Within PBEsol, tetragonal Ti2ZrPb3O9 [P4mm] ((001) biaxial strain, ε = +1%) is found to have an E(ε) − E(0) of 1.430 meV/atom and a mean in-plane stress (negative in compression) of 1.836 GPa. tetragonal GeS2 [I-42d] ((110) biaxial strain, ε = -1%) was studied in PET-OMAD-S (machine-learned potential), where its E(ε) − E(0) equals 0.659 meV/atom and its mean in-plane stress (negative in compression) equals -0.453 GPa. Within PBE+D3(BJ), trigonal NbSeTe [P3m1] ((0001) in-plane biaxial strain of +2.25%, no out-of-plane cell relaxation) is found to have an E(ε) − E(0) of 11.16 meV/atom and a mean in-plane stress (negative in compression) of 3.527 GPa. 1T-HfSe2 [P-3m1] (+3% biaxial strain in the (0001) plane) was studied in LDA, where its E(ε) − E(0) equals 16.97 meV/atom and its mean in-plane stress (negative in compression) equals 4.004 GPa. monoclinic ordered PtGe0.125Si0.875 [Pm] ((100) biaxial strain, ε = +1.5%) was studied in SevenNet-0 (machine-learned potential), where its E(ε) − E(0) equals 2.596 meV/atom and its mean in-plane stress (negative in compression) equals 1.769 GPa. wurtzite AlN (under uniaxial strain of +1.5% in the [11-20] direction, other dimensions fixed) was studied in TPSS, where its E(ε) − E(0) equals 2.670 meV/atom and its uniaxial stress (tension positive) equals 5.542 GPa. rhombohedral Ge2ZrTiO6 [R3m] (under uniaxial strain of +2.4% in the [0001] direction, other dimensions fixed) was studied in PBEsol, where its E(ε) − E(0) equals 2.664 meV/atom and its uniaxial stress (tension positive) equals 3.053 GPa. Within LDA, trigonal ScGe2SbTe5 [P3m1] ((0001) biaxial strain, ε = +2.4%) is found to have an E(ε) − E(0) of 8.299 meV/atom and a mean in-plane stress (negative in compression) of 2.038 GPa.